Q: What does G0W0 from r2SCAN (with r2SCAN's spin-orbit coupling added) give for Bi2Pb4S7 in #166?
A: The computed least direct gap by G0W0 with spin-orbit coupling is 0.65 eV and the computed excess of the least direct gap over the band gap by G0W0 with spin-orbit coupling is 0.00 eV.

Task: estimate the G0W0 from r2SCAN (with r2SCAN's spin-orbit coupling added) result for Li2GeS3 in #169.
Answer: computed least direct gap by G0W0 with spin-orbit coupling 3.90 eV and computed excess of the least direct gap over the band gap by G0W0 with spin-orbit coupling 0.00 eV

Q: What does G0W0 from r2SCAN give for CaNiF6 in R-3?
A: The computed least direct gap by G0W0 with spin-orbit coupling is 5.40 eV and the computed excess of the least direct gap over the band gap by G0W0 with spin-orbit coupling is 0.00 eV.

Q: What does G0W0 from r2SCAN (with r2SCAN's spin-orbit coupling added) give for Zn2SiO4-III in Pnma?
A: The computed least direct gap by G0W0 with spin-orbit coupling is 5.76 eV and the computed excess of the least direct gap over the band gap by G0W0 with spin-orbit coupling is 0.00 eV.

Task: estimate the G0W0 from r2SCAN (with r2SCAN's spin-orbit coupling added) result for WTh3N6 in #36.
Answer: computed least direct gap by G0W0 with spin-orbit coupling 3.52 eV and computed excess of the least direct gap over the band gap by G0W0 with spin-orbit coupling 0.20 eV

Q: What does G0W0 from r2SCAN (with r2SCAN's spin-orbit coupling added) give for GaInS3 in #36?
A: The computed least direct gap by G0W0 with spin-orbit coupling is 3.17 eV and the computed excess of the least direct gap over the band gap by G0W0 with spin-orbit coupling is 0.15 eV.

Q: What does G0W0 from r2SCAN give for S6O18 in #148?
A: The computed least direct gap by G0W0 with spin-orbit coupling is 9.74 eV and the computed excess of the least direct gap over the band gap by G0W0 with spin-orbit coupling is 0.00 eV.

Task: estimate the G0W0 from r2SCAN (with r2SCAN's spin-orbit coupling added) result for AlBa3O4F in #140.
Answer: computed least direct gap by G0W0 with spin-orbit coupling 6.34 eV and computed excess of the least direct gap over the band gap by G0W0 with spin-orbit coupling 0.00 eV

Q: What does G0W0 from r2SCAN (with r2SCAN's spin-orbit coupling added) give for SrC6F36P2 in #148?
A: The computed least direct gap by G0W0 with spin-orbit coupling is 13.85 eV and the computed excess of the least direct gap over the band gap by G0W0 with spin-orbit coupling is 0.00 eV.

Q: What does G0W0 from r2SCAN (with r2SCAN's spin-orbit coupling added) give for SrMoO4 in C2/m?
A: The computed least direct gap by G0W0 with spin-orbit coupling is 7.28 eV and the computed excess of the least direct gap over the band gap by G0W0 with spin-orbit coupling is 0.00 eV.

Task: estimate the G0W0 from r2SCAN (with r2SCAN's spin-orbit coupling added) result for Ba4SbAsO in #107.
Answer: computed least direct gap by G0W0 with spin-orbit coupling 1.41 eV and computed excess of the least direct gap over the band gap by G0W0 with spin-orbit coupling 0.00 eV